First-principles data

AgInSe2 (silver indium diselenide) (R-3m), Bi_Se center, on 1 of 26 sublattice sites by r2SCAN => density of states within about 0.4 eV of the Fermi level 0.271 states/eV per atom
Ca3Ag2Al7 intermetallic (R-3m) by N12-SX => density of states within about 0.4 eV of the Fermi level 0.309 states/eV per atom
PtNi5Al6 intermetallic (Pmmm), neutral Va_Ni center (site 1 of 3), calculated in a cell of 24 atoms by LDA => density of states within about 0.4 eV of the Fermi level 0.409 states/eV per atom
Hf2TiVO8 (Pmm2), at 4.5 GPa by r2SCAN => density of states within about 0.4 eV of the Fermi level 0.133 states/eV per atom, spin polarisation near the Fermi level 98.22 %, largest spin moment on one atom 1.016 μB
Pt6Ag2Zn intermetallic (Fmmm) by r2SCAN+SOC => density of states within about 0.4 eV of the Fermi level 0.761 states/eV per atom
Mn3NP (Cmcm), AFM, alternating (100) planes by HSE06 => density of states within about 0.4 eV of the Fermi level 0.181 states/eV per atom, largest spin moment on one atom 4.111 μB, energy relative to the ferromagnetic start -350.9 meV per Mn atom
kotulskite (PdTe) (P63/mmc) by OFR2 => density of states within about 0.4 eV of the Fermi level 0.541 states/eV per atom
Ag6Cu3AlIn2 intermetallic (C2/m) by BEEF-vdW => density of states within about 0.4 eV of the Fermi level 0.286 states/eV per atom
Sc6InGa intermetallic (P4/mmm), neutral Va_Sc center (next to 4 In and 8 Sc), calculated in a cell of 32 atoms by rMS-RPBEl (remark: doubtful: the average over energy may be far from the value at the Fermi level itself, and can even change the other way) => density of states within about 0.4 eV of the Fermi level 1.315 states/eV per atom
K2CoTe2 (potassium cobalt telluride) (Ibam), nonmagnetic calculation by r2SCAN (remark: doubtful: the average over energy may be far from the value at the Fermi level itself, and can even change the other way) => density of states within about 0.4 eV of the Fermi level 0.803 states/eV per atom
GdNiGe (gadolinium nickel germanide) (P63/mmc) by r2SCAN => density of states within about 0.4 eV of the Fermi level 0.724 states/eV per atom, spin polarisation near the Fermi level -7.51 %, largest spin moment on one atom 6.822 μB
Ta2AlC MAX phase (P63/mmc), Mo substituting for Ta, 1 in 16 by PBEsol => density of states within about 0.4 eV of the Fermi level 0.328 states/eV per atom
Cu10InSn intermetallic (C2/m), under biaxial strain of -2.4% in the (010) plane by r2SCAN+SOC (remark: doubtful) => density of states within about 0.4 eV of the Fermi level 0.263 states/eV per atom
ε-Fe5Al8, Sn_Al center (11-fold site), on 1 of 16 sublattice sites by HSEsol => density of states within about 0.4 eV of the Fermi level 0.303 states/eV per atom, spin polarisation near the Fermi level -12.95 %, net spin moment of the cell 21.01 μB, largest spin moment on one atom 2.803 μB
MgCuO2 (magnesium copper oxide) (Cmme) by PBEsol => density of states within about 0.4 eV of the Fermi level 0.276 states/eV per atom
Nb4Mo3Ru7 intermetallic (P2/m) by WC => density of states within about 0.4 eV of the Fermi level 0.714 states/eV per atom
HfZrV2Ge2 (P4mm) by PBEsol => density of states within about 0.4 eV of the Fermi level 0.476 states/eV per atom, highest zone-centre vibration of the computed cell 318.2 cm⁻¹, energy of mixing from HfVGe and ZrVGe in the P4/nmm structure 0.498 meV/atom
LuNiPb intermetallic (P-62m) by PBEsol => density of states within about 0.4 eV of the Fermi level 0.417 states/eV per atom
RuCoCu2Al6 intermetallic (P3m1), neutral H_i center, calculated in a cell of 30 atoms by optB88-vdW => density of states within about 0.4 eV of the Fermi level 0.329 states/eV per atom
SrIrRhO6 (strontium iridium rhodium oxide) (P312) by TASK => density of states within about 0.4 eV of the Fermi level 0.519 states/eV per atom, spin polarisation near the Fermi level 25.54 %, largest spin moment on one atom 0.998 μB
Y4GeBiSe2 (Imma), pressurized to 1 GPa by r2SCAN => density of states within about 0.4 eV of the Fermi level 0.266 states/eV per atom
WSi4C5 (R3m), Ga_Si center (site 4 of 4), on 1 of 16 sublattice sites by r2SCAN+SOC (remark: doubtful: the cells may differ in a second way, such as a distortion that only some of them made, so their differences needn't come from the stated change) => density of states within about 0.4 eV of the Fermi level 0.191 states/eV per atom
PuGe2 (plutonium germanide) (C2/c) by optB86b-vdW+SOC => density of states within about 0.4 eV of the Fermi level 1.651 states/eV per atom, largest spin moment on one atom 4.641 μB, largest orbital moment on one atom, in size 2.400 μB
InSnSe3 (indium tin selenide) (P-1) by r2SCAN (remark: doubtful: the average over energy may be far from the value at the Fermi level itself, and can even change the other way) => density of states within about 0.4 eV of the Fermi level 0.201 states/eV per atom
TiWGe2Si2 (F222) by PBEsol => density of states within about 0.4 eV of the Fermi level 0.400 states/eV per atom
Ta8B3P (P422) by PBEsol => density of states within about 0.4 eV of the Fermi level 0.429 states/eV per atom, energy of mixing from Ta2B and Ta2P in the I4/mcm structure -35.69 meV/atom
NbPt3S8 (P-3m1), +3.6% biaxial strain in the (0001) plane, other dimensions held by GFN1-xTB (tight binding) (remark: doubtful: it relaxed to a cell whose proportions differ from the given one's by over 8%) => density of states within about 0.4 eV of the Fermi level 0.613 states/eV per atom, energy relative to the unstrained cell 20.46 meV/atom, mean in-plane stress, positive in tension 4.961 GPa
In3Al5P6Sb2 (R3m) by r2SCAN => density of states within about 0.4 eV of the Fermi level 0.061 states/eV per atom
Y6Pd2LiHg3 intermetallic (I4mm) by HSE06 => density of states within about 0.4 eV of the Fermi level 0.527 states/eV per atom
Zr3TaC2 (Pm) by HSEsol+SOC => density of states within about 0.4 eV of the Fermi level 0.494 states/eV per atom
BaMnNiAs2 (I-4m2), spins 120° spiral by r2SCAN => density of states within about 0.4 eV of the Fermi level 0.512 states/eV per atom, largest spin moment on one atom 3.583 μB
Pt2Pd2Ag intermetallic (C2/m) by GAM => density of states within about 0.4 eV of the Fermi level 1.568 states/eV per atom